Task: estimate the PBEsol result for the La_Y defect in monoclinic yttrium scandium indium nitride YScIn2N4 (space group No. 11) (1 in 4).
Answer: substitution energy E_sub 1.3 eV

Task: estimate the r2SCAN+rVV10 result for rhombohedral potassium yttrium zirconium telluride K3Y3ZrTe8 (space group No. 166).
Answer: closest Zr–Te contact distance 2.96 angstrom, closest Y–Te contact distance 3.07 angstrom and closest K–Te contact distance 3.46 angstrom

Task: estimate the r2SCAN+rVV10 result for Ti2S3 (space group Pbcn) (no spin).
Answer: heat of formation -1.5 eV atom⁻¹

Q: What does r2SCAN with spin–orbit coupling give for orthorhombic barium bismuth tantalate (space group No. 36)?
A: The SOC-induced valence-band spin splitting is 0.00 meV, the magnitude of the conduction-band spin splitting is 8 meV and the conduction-band spin-splitting coefficient α is 0.27 eV Å.

Task: estimate the r2SCAN with spin–orbit coupling result for tetragonal BeCdSi2P4 (space group No. 82).
Answer: intrinsic Seebeck coefficient at 900 K with DOS scattering -298 uV/K

Q: What does r²SCAN give for amorphous 44.9Al2O3–34.8ZrO2–20.3HfO2 (mol%) (remark: a learned potential made the glass)?
A: The static relative permittivity is 14.754.

Q: What does r2SCAN+U+rVV10 give for trigonal titanium dibromide (space group No. 164)?
A: The rigidity modulus is 11.0 GPa, the Young's modulus is 28.0 GPa, the Poisson coefficient is 0.27, the calculated density is 4.23 g/cm³, the B is 18.8 GPa and the universal anisotropy index (5G_V/G_R + K_V/K_R − 6) is 1.7.
As measured, it has a density of 4.66 g/cm³ (CdI2 type, X-ray diffraction).

Task: estimate the HSE06 result for the neutral V_N defect (site 4 of 8) in monoclinic ordered Sc0.125Ga0.125Al0.75N (space group No. 6) (32-atom cell).
Answer: computed largest energy gap near the Fermi level 2.630 eV and computed highest occupied to lowest unoccupied eigenvalue gap 0.000 eV

Task: estimate the r²SCAN result for orthorhombic Ag6Au5Ga intermetallic (space group No. 71).
Answer: silver 4d density of states at the Fermi energy per eV per silver atom 0.048, gold 5d density of states at the Fermi energy per eV per gold atom 0.081, gallium 4s density of states at the Fermi energy per eV per gallium atom 0.15 and gallium 4p density of states at the Fermi energy per eV per gallium atom 0.50

Task: estimate the r2SCAN+rVV10 result for monoclinic C8H12HgN2S2 (space group No. 15).
Answer: atomic volume 10 Å^3/atom

Task: estimate the HSE06 result for tetragonal NbZn2Ga intermetallic (space group No. 123) (-2.25% uniaxial strain along [100], other dimensions held).
Answer: computed E_gap 0.0 eV

Q: What does r2SCAN+rVV10 with HSE06 band edges give for the Br_Po defect in monoclinic GaPoBr (space group No. 14) (in the growth that favours it most)?
A: The formation energy E_f of the defect with charge +1 for a Fermi level at the top of the valence band is -0.22 eV and the formation energy E_f of the defect with charge -1 for a Fermi level at the top of the valence band is 2.80 eV.

Q: What does r2SCAN+rVV10 shifted to the HSE06 gap give for Ag2S (space group P4/nmm)?
A: The refractive index for 589 nm light polarised normal to the c axis is 3.74 and the n_c(589 nm) is 2.92.
When Ag2S (P21/c) is measured, the refractive index is 3.55 (at 589 nm) and the refractive index is 3.55 (at 589 nm, only one index listed).

Q: What does r²SCAN give for Ba2AgAl2 (space group C2/c)?
A: The real part of the dielectric function at 633 nm is -0.34 and the ε_2 at 633 nm is 17.

Q: What does r2SCAN+U give for orthorhombic copper selenite (space group No. 61)?
A: The avg. Bader vol. (Cu) is 10.5 Å³, the avg. Bader vol. (Se) is 14.0 Å³ and the avg. Bader vol. (O) is 13.3 Å³.

Q: What does PBEsol give for hexagonal magnesium nickel phosphide MgNiP (space group No. 187)?
A: The elastic stiffness c13 is 53.02 GPa, the elastic stiffness c33 is 107.7 GPa, the elastic stiffness c44 is 30.29 GPa, the polarization-averaged intraband plasma energy is 6.184 eV, the ab-plane unscreened plasma frequency is 6.717 eV and the Drude ħω_p (c-axis component) is 4.947 eV.

Task: estimate the HSE06 result for rhombohedral CuAsTeSe (space group No. 160).
Answer: computed E_gap 0.6 eV

Task: estimate the r²SCAN result for Nb2Ag (space group Fmmm).
Answer: single-crystal elastic constant C11 198 GPa, single-crystal elastic constant C12 125 GPa, single-crystal elastic constant C13 125 GPa, single-crystal elastic constant C22 224 GPa, single-crystal elastic constant C23 88.6 GPa and single-crystal elastic constant C33 237 GPa

Task: estimate the r²SCAN result for monoclinic iron rhodium selenide FeRh2Se4 (space group No. 12).
Answer: vibrational free energy at 50 K 29 meV/atom, vibrational free energy at 100 K 26 meV/atom, vibrational free energy at 200 K 7 meV/atom, vibrational free energy at 298 K -23 meV/atom, vibrational free energy at 600 K -159 meV/atom and vibrational free energy at 1000 K -398 meV/atom

Q: What does PBEsol give for tetragonal Ag2AuIn intermetallic (space group No. 123)?
A: The B_0 is 117 GPa.

Q: What does optPBE-vdW give for the neutral Ir_Hf defect in cubic ScHfIrCo intermetallic (space group No. 216) (32-atom cell, from the pure elements) (remark: doubtful: it includes the strain energy of another functional's geometry)?
A: The E_form is 1.7 eV.

Q: What does HSE06 give for tetragonal potassium perruthenate (space group No. 88)?
A: The heat of formation is -1.0 eV atom⁻¹.

Task: estimate the r2SCAN+rVV10 result for tetragonal indium bismuthide (space group No. 129).
Answer: mean vibrational wavenumber of the In sublattice 86 cm⁻¹ and mean vibrational wavenumber of the Bi sublattice 62 cm⁻¹

Task: estimate the PBEsol+U result for alpha-ThSi2-type lanthanum disilicide (space group No. 141).
Answer: D(E) averaged from about 0.2 eV below to about 0.2 eV above E_F 0.512 states/eV per atom